DFT results

| formula | symmetry | functional | average interband dielectric loss factor ε″ over the 800–2500 nm band |
|---|---|---|---|
| Pd₅Sn₂ intermetallic | Ibam | r²SCAN | 33 |
| ZrRhPt intermetallic | P6₃/mmc | r²SCAN | 28 |
| Y₂NiGa₃ intermetallic | Cm | r²SCAN | 32 |
| Y2GaSi2 | Immm | r²SCAN | 24 |
| Zr₃Fe₂Ir intermetallic | P4/mmm | r²SCAN | 36 |
| scandium gallium antimonide (Sc₂GaSb) | Cmcm | r²SCAN | 20 |
| MgGaAl | Pnma | r²SCAN | 45 |
| NbCr₂Ni₉ intermetallic | P4/mmm | r²SCAN | 52 |
| Hf2MnSi2 | P4/mbm | r²SCAN | 31 |
| scandium nickel ruthenium carbide (ScNi₂RuC) | P4/mmm | r²SCAN | 20 |
| GaZr4N3 | P63/mmc | r²SCAN | 50 |
| CaBe2Ge2-type PrNi₂As₂ | - | r²SCAN | 34 |
| barium bismuth telluride (Ba₂BiTe₄) | C2/m | r2SCAN+rVV10 | 11 |
| titanium nickel boride (TiNiB) | Cmcm | r²SCAN | 24 |
| praseodymium cobalt germanide (PrCoGe₃) | I4mm | r²SCAN | 34 |
| rhodium iridium boride (RhIrB) | P2₁/m | r²SCAN | 41 |
| CrTeSe | P3m1 | r2SCAN+rVV10 | 12 |
| lanthanum bismuth telluride (La₄BiTe₃) | R-3m | r2SCAN+rVV10 | 3.7 |
| TiZn intermetallic | Pmma | r²SCAN | 26 |
| lanthanum ruthenium iridium boride (LaRuIrB₂) | I-4m2 | r²SCAN | 18 |
| tantalum copper germanide (TaCuGe) | Pnma | r²SCAN | 40 |
| NbPt₂Zn intermetallic | P4/mmm | r²SCAN | 35 |
| Mg₅RhAu₆ intermetallic | Immm | r²SCAN | 48 |
| tantalum tungsten germanide (Ta₆W₅Ge) | Immm | r²SCAN | 42 |
| tellurium | Pm-3m | r2SCAN+rVV10 | 13 |
| lanthanum palladium phosphide (La₂Pd₃P) | Fmmm | r²SCAN | 27 |
| Ba3Ga2Si2 | Immm | r²SCAN | 10 |
| Zr₆TaIn₅ intermetallic | Cmmm | r²SCAN | 37 |
| scandium ruthenium aluminum germanide (Sc₂RuAl₄Ge₂) | I4/mmm | r²SCAN | 24 |
| LaSiAs3 | Pbca | r²SCAN | 7.8 |
| nickel aluminum silicide (Ni₂AlSi) | P6₃/mmc | r²SCAN | 10 |
| TaSeS₂ | Pnma | r²SCAN | 8.3 |